{"formula": "Y2Se3", "sg": "C2/m", "xc": "PET-OMat-S (machine-learned potential)", "unit-cell volume (Z = 4) [Å³]": 582.7}
{"formula": "Cs₃Ga₂SiAsTe₅", "sg": "P-1, No. 2", "xc": "r2SCAN+rVV10", "volume of the unit cell (24 atoms) [Å³]": 917.5, "volume per atom [Å³]": 38.23}
{"formula": "Ta₂C (ditantalum carbide)", "sg": "Pnnm, No. 58", "xc": "DFT (PBE)", "conventional cell volume [Å³]": 83.52, "number of atoms in the cell": 6}
{"formula": "CdGa2GeAs4", "sg": "I-42m", "xc": "r2SCAN+rVV10", "cell volume [Å³]": 378.9, "number of atoms in the cell": 16}
{"formula": "Ag₂Ga₂TeS₃", "sg": "C2, No. 5", "xc": "r2SCAN meta-GGA", "volume of the conventional unit cell (16 atoms) [Å³]": 376.8, "volume per atom [Å³]": 23.55}
{"formula": "La2PbO5", "sg": "Pbam", "xc": "r2SCAN meta-GGA", "volume of the unit cell [Å³]": 227.0, "number of atoms in the cell": 16}
{"formula": "NaLi2LuF6", "sg": "R3", "xc": "r2SCAN meta-GGA", "cell volume V (hexagonal axes) [Å³]": 354.0, "number of atoms in the cell": 30, "volume per atom [Å³]": 11.80}
{"formula": "Sn₄GeS₅Se₅", "sg": "Cm, No. 8", "xc": "rVV10", "volume of the conventional unit cell [Å³]": 739.0, "number of formula units Z": 2}